Calculated properties

Compound & Functional & Result \\
\hline
film of body-centered cubic W(111) on β-BaO₂H₂(101̄) & r²SCAN+rVV10 & shortest nearest-neighbour distance across the interface 1.78 Å; interface dipole 2.36 eV \\
film of full-Heusler Co₂MnGe(100) on double perovskite Ca₃WO₆(001) & r²SCAN+rVV10 & shortest nearest-neighbour distance across the interface 1.99 Å; interface dipole 2.01 eV \\
P4/mmm MnPt(110) on Fm-3m ThO2(110) & r²SCAN+rVV10 & shortest nearest-neighbour distance across the interface 2.08 Å; interface dipole 2.44 eV \\
P3121 GeO2(10-11) on P41212 SiO2(100) & r²SCAN+rVV10 & shortest nearest-neighbour distance across the interface 1.61 Å \\
film of H-phase Ti₂AlN(0001) on tetragonal GeO₂(100), lattice match 3 & r²SCAN+rVV10 & shortest nearest-neighbour distance across the interface 1.91 Å; interface dipole -0.748 eV \\
film of face-centered cubic Al(110) on rhombohedral RbNdSe₂(101̄4) & r²SCAN+rVV10 & shortest nearest-neighbour distance across the interface 2.52 Å; interface dipole 1.13 eV \\
Fm-3m Au(110) on Ima2 Ba2In2O5(100) & r²SCAN+rVV10 & shortest nearest-neighbour distance across the interface 2.08 Å; interface dipole -0.05 eV \\
P63/mmc NbSe2(0001) on R-3m CuGaO2(01-12) & r²SCAN+rVV10 & shortest nearest-neighbour distance across the interface 2.95 Å; interface dipole 0.75 eV \\
Pm-3m YPd3(110) on Pnma LaLuO3(100) & r²SCAN+rVV10 & shortest nearest-neighbour distance across the interface 2.16 Å \\
P6/mmm CoSn(10-10) on Cmcm KCuO2(110) & r²SCAN+rVV10 & shortest nearest-neighbour distance across the interface 2.25 Å; interface dipole 1.56 eV \\
P4/mmm TiAl(110) on F-43m VFeSb(100) & r²SCAN+rVV10 & shortest nearest-neighbour distance across the interface 2.47 Å; interface dipole 0.408 eV \\
film of orthorhombic CoGe₂(201) on cubic Cu₃NbS₄(110) & r²SCAN+rVV10 & shortest nearest-neighbour distance across the interface 2.18 Å \\